Calculated properties

orthorhombic ScTaRh2Sb2 (space group No. 31)
functional: r2SCAN
atomic volume: 20.0 Å3/atom

interstitial Cl at the WSi2(110)/Si(001) interface, 1.12×10¹⁴ atoms/cm²
functional: r2SCAN
remark: another sort of site lies lower; an idealized interface; this method failed its lab check
electron Schottky barrier height: 0.62 eV
p-type Schottky barrier height: 0.16 eV

tetragonal CsK2AgO2 (space group No. 139)
functional: LDA
remark: doubtful: it includes the strain energy of another functional's geometry
formation enthalpy: -1.13 eV per atom

monoclinic LuNbO4 (space group No. 13), Cl atom occupying an O lattice site, Wyckoff site 4g, x = 0.25, y = 0.07, z = 0.59, growth conditions minimizing the defect's E_form
functional: r2SCAN with HSE06 band edges
remark: further charges may be stable
defect formation energy ΔHD,q (q = 0, EF = EV): 2.81 eV
defect formation energy ΔHD,q (q = -1, EF = EV): 8.39 eV

monoclinic LiCoCl3 (space group No. 11)
functional: r2SCAN+U+rVV10
valence-band hole effective mass at an angle of 4° to c: 2.1 m_0
hole effective mass along b: 3.2 m_0
effective mass of holes at 4° to the bc-plane normal: 9.1 m_0

trigonal Fe2Co3Ga(11-20) surface (space group No. 164)
functional: r2SCAN
surface formation energy: 2.44 J m⁻²

cubic NaBrO3 (space group No. 198)
functional: LDA
formation enthalpy: -0.82 eV per atom
experiment: formation enthalpy = -334.09 kJ/mol (298 K)

monoclinic C6H6N4 (space group No. 14)
functional: r2SCAN+rVV10
band-gap shift per unit pressure: -149 meV/GPa
calculated dE_g/d ln V: 1.68 eV
calculated rate of change of the minimum vertical gap with the natural logarithm of volume: 1.50 eV
K: 11.3 GPa